Calculated properties

(01-12) Ru3Hf2Sb2 surface (space group R3m), outermost layer a half layer of Ru, subsurface 2 Sb by r2SCAN → work function φ 4.55 eV
CrAl2S4 (space group P-1) by r2SCAN → root mean square displacement (RMSD) of Al along the crystallographic a axis at 298 K 0.087 Å, Al rms displacement from equilibrium along b, ⟨u_b²⟩^(1/2), at 298 K 0.082 Å, square root of the c-axis mean-square displacement (MSD) of Al at 298 K 0.099 Å, root mean square displacement (RMSD) of Cr along the crystallographic a axis at 298 K 0.175 Å, Cr rms displacement from equilibrium along b, ⟨u_b²⟩^(1/2), at 298 K 0.120 Å, square root of the c-axis mean-square displacement (MSD) of Cr at 298 K 0.082 Å
zinc-blende CuCl (space group F-43m) by HSE06 → high-frequency dielectric constant ε∞ 3.78, refractive index n 1.94, birefringence δ 0.000, R (below Eg) 0.103, electronic dipole polarizability 4.41 Å³ per formula unit [measured: electronic permittivity 3.7, refractive index 1.88 (zincblende, single crystal, at 10000 nm, 300 K, grown from melt)]
tetragonal rutile tin(IV) oxide, (In_{Sn}–Ga_{Sn}) defect complex by r2SCAN → E(d = 4.76 Å) − E(nearest pair) for q = -2 (lowest found) -0.10 eV
RuBr3 (ruthenium tribromide) (space group Pmmn) by r2SCAN+rVV10 → electric field gradient Vzz at Ru 16.1 ×10²¹ V/m², η of the EFG at Ru 0.02, absolute value of the nuclear quadrupole coupling constant of ruthenium 179 MHz, frequency of the uppermost Ru NQR line 53.6 MHz
Sn3TiO8 (space group Immm) by r2SCAN → ρ_calc 6.30 g/cm3, energy relative to the most stable decomposition products 28 meV per atom, cohesive energy per atom 5.27 eV/atom
SnAl2O4 (space group Ama2) by r2SCAN → heat capacity per unit mass at constant volume and 298 K 0.517 kJ/(kg K)
Pb2AgNaCl6 (space group R3) by r2SCAN+rVV10 → volume per atom 27.4 Å³ per atom
NaBS2O8 (space group P2/c), H_{i} by r2SCAN with HSE06 band edges → ZPL energy for hole capture by the -1 charge state 4.46 eV, reorganisation energy λ for hole capture by a centre of charge -1 2.71 eV, emission peak energy for radiative hole capture in charge state -1 1.76 eV, emission bandwidth at 300 K for hole capture by a center of charge -1 0.99 eV
amorphous TaZrOx (Ta:Zr = 54:46) by r2SCAN+rVV10 (remark: a learned potential made the glass) → volumetric mass density 6.992 g/cm3, elastic modulus 116.791 GPa, cation coordination number (mean) 6.166, bond length averaged over all bonds 2.052 Å, per-atom formation energy -3.300 eV/atom
MoSbAs (space group C2/m) by r2SCAN → DOS near EF (about ±0.2 eV) 0.405 states/eV per atom
Au2PtMg (space group I-4m2) by r2SCAN → second-order elastic constant C11 201 GPa, second-order elastic constant C12 135 GPa, second-order elastic constant C13 124 GPa, second-order elastic constant C33 204 GPa, second-order elastic constant C44 57.4 GPa, second-order elastic constant C66 78.1 GPa
Rh(NH3)3Cl3 (rhodium triammine trichloride) (space group P21/m) by HSE06 → theoretical electronic band gap 4.38 eV
WO3 (tungstia) (space group P-421m), holes by HSE06 + SOC → thermopower S with 1e+18 carriers/cm³ at 300 K 662 μV K⁻¹, thermopower S with 1e+19 carriers/cm³ at 300 K 463 μV K⁻¹, thermopower S with 1e+20 carriers/cm³ at 300 K 265 μV K⁻¹, thermopower S with 1e+21 carriers/cm³ at 300 K 79 μV K⁻¹
LiNaRbSb (space group R3m) by r2SCAN+rVV10 → in-plane (ab) hole effective mass 0.59 m₀, mh* along c 23 m₀
UKI2Br8 (space group P-1) by r2SCAN+rVV10 → electric field gradient Vzz at K -0.93 ×10²¹ V/m², η of the EFG at K 0.81, absolute value of the nuclear quadrupole coupling constant of potassium 1.36 MHz, frequency of the uppermost K NQR line 0.750 MHz, electric field gradient Vzz at I 169 ×10²¹ V/m², η of the EFG at I 0.01